Q: What does PBE+D3 give for ErPt3 in Pm-3m, #221?
A: The conventional cell volume is 66.48 Å³, the number of atoms in the cell is 4 and the volume per atom is 16.62 Å³.

Task: estimate the r2SCAN+rVV10 result for C16H24N2NiO14S2 in P-1, #2.
Answer: conventional cell volume (59 atoms) 548.1 Å³

Q: What does SevenNet-0 (machine-learned potential) give for ScPt2Ga4 in R-3m, #166?
A: The conventional cell volume (hexagonal axes) is 356.5 Å³ and the number of formula units Z is 3.

Q: What does r2SCAN meta-GGA give for HfCuGeAs in P4/nmm, #129?
A: The conventional cell volume is 130.8 Å³, the number of formula units Z is 2 and the volume per atom is 16.35 Å³.

Task: estimate the PET-MAD-S 1.6+D3(BJ) (machine-learned potential) result for CsAu3AsCl in P3m1, #156 (remark: doubtful: it relaxed to a cell whose proportions differ from the given one's by over 8%).
Answer: conventional cell volume (6 atoms) 171.5 Å³ and volume per atom 28.59 Å³

Q: What does PBEsol+U give for Sr2ZnSeO6 in Fm-3m?
A: The conventional cell volume is 460.9 Å³ and the number of formula units Z is 4.

Task: estimate the DFT-LDA result for SrRu2GaAs in I4mm, #107.
Answer: conventional cell volume 183.4 Å³ and number of formula units Z 2

Task: estimate the DFT (PBE) result for PbS2O3 in P-1, #2.
Answer: conventional cell volume (12 atoms) 215.4 Å³

Task: estimate the rev-vdW-DF2 result for Ge2Si3C3Sn2 in P3m1, #156.
Answer: conventional cell volume 166.7 Å³ and number of formula units Z 1

Q: What does HSE06 hybrid DFT give for CsAgF6 in R-3, #148?
A: The conventional cell volume (hexagonal axes, Z = 3) is 459.8 Å³.

Q: What does DFT (PBEsol) give for Ag4TeSe3S2 in Cm, #8?
A: The conventional cell volume is 398.0 Å³, the number of atoms in the cell is 20 and the volume per atom is 19.90 Å³.

Q: What does DFT (PBE) give for zircon-type ZrSiO4?
A: The conventional cell volume is 268.7 Å³ and the number of formula units Z is 4.

Task: estimate the r2SCAN+rVV10 result for Na2TaNbTe4 in P-6m2, #187.
Answer: conventional cell volume 199.4 Å³ and number of atoms in the cell 8

Task: estimate the BEEF-vdW result for 4Hc-TaSe2.
Answer: conventional cell volume 288.5 Å³ and number of atoms in the cell 12

Q: What does PET-OMAD-S (machine-learned potential) give for Au5Hg in P3m1?
A: The conventional cell volume is 210.7 Å³ and the number of atoms in the cell is 12.

Q: What does r2SCAN meta-GGA give for NaPdSn in I-42m?
A: The conventional cell volume is 574.3 Å³, the number of atoms in the cell is 24 and the volume per atom is 23.93 Å³.

Q: What does SevenNet-l3i5 (machine-learned potential) give for MnCo4Cd2In in Pmmm (remark: doubtful: it relaxed to a cell whose proportions differ from the given one's by over 8%)?
A: The conventional cell volume (Z = 1) is 117.4 Å³.

Task: estimate the r2SCAN meta-GGA result for Hf6In2N in P-3m1, #164.
Answer: conventional cell volume (Z = 1) 175.6 Å³ and volume per atom 19.51 Å³

Task: estimate the r2SCAN meta-GGA result for BaPt2Cu in R-3m, #166.
Answer: conventional cell volume (hexagonal axes, Z = 3) 283.2 Å³

Task: estimate the PBE0 result for PbZr15O32 in P1.
Answer: conventional cell volume 566.4 Å³ and number of atoms in the cell 48

Q: What does MACE-MPA-0 (machine-learned potential) give for InAl6P7 in Imm2, #44?
A: The conventional cell volume is 600.9 Å³ and the number of atoms in the cell is 28.

Q: What does r2SCAN meta-GGA give for PbTiAs2O8 in P-3, #147?
A: The conventional cell volume (Z = 1) is 162.7 Å³.

Q: What does r2SCAN meta-GGA give for Sc4SbN3 in P63/mmc, #194?
A: The conventional cell volume (16 atoms) is 224.3 Å³.

Task: estimate the MACE-MPA-0 (machine-learned potential) result for Co4HfNbSi4 in Cmmm, #65.
Answer: conventional cell volume (Z = 2) 260.1 Å³